First-principles data

Formula; Symmetry; Functional; Result
rhombohedral Ga7P4Sb3; #160; r²SCAN; "unit cell volume (hexagonal axes) 998.6 Å³; number of formula units Z 3"
MgCdZn2Se4; I-42m; r²SCAN+rVV10; "volume of the conventional unit cell 395.4 Å³; number of formula units Z 2; volume per atom 24.71 Å³"
monoclinic LuIn2BiTe4; #10; PET-OMat-S (machine-learned potential); unit cell volume (8 atoms) 274.4 Å³
tetragonal LiAgSO4; #82; r²SCAN+D3(BJ); cell volume (Z = 2) 191.1 Å³
rhombohedral Al5As2Sb3; #166; MACE-MPA-0 (machine-learned potential); volume of the unit cell (hexagonal axes, 30 atoms) 643.3 Å³
orthorhombic Nb3VS8; #25; PBE+D3(BJ); "unit cell volume (Z = 1) 219.1 Å³; volume per atom 18.26 Å³"
tetragonal La3Si2C2; #139; r²SCAN; "unit cell volume 303.3 Å³; number of formula units Z 2"
monoclinic RuPd3Ir2Si3; #8; PET-OMat-S (machine-learned potential); "unit-cell volume 516.8 Å³; number of atoms in the cell 36"
monoclinic Rh3Te8; #10; GGA-PBEsol; unit cell volume (11 atoms) 273.4 Å³
monoclinic La8MgZn2; #12; r²SCAN; "unit-cell volume 712.4 Å³; number of atoms in the cell 22; volume per atom 32.38 Å³"
orthorhombic ZnGaAlO4; #74; DFT-LDA; cell volume V (28 atoms) 271.4 Å³
rhombohedral CdGa4P4Se; #160; PET-OMAD-S (machine-learned potential); unit cell volume (hexagonal axes, Z = 3) 643.4 Å³
tetragonal Ag2BeSiTe4; #82; HSEsol; "unit cell volume 433.8 Å³; number of atoms in the cell 16"
SnTaMoS6; P3m1; r²SCAN+rVV10; unit cell volume (9 atoms) 180.8 Å³
tetragonal CrMnRh4Al2; #123; WC; "volume of the unit cell 107.5 Å³; number of formula units Z 1; volume per atom 13.43 Å³"
monoclinic Na2CuV2F14; #5; HSE06+D3; volume of the unit cell (76 atoms) 1009 Å³